{"formula": "TaWCo6", "sg": "P-6m2", "xc": "PET-OMat-S (machine-learned potential)", "frequency of the lowest Γ-point optical mode (negative values denote imaginary frequencies) [cm-1]": 98.86}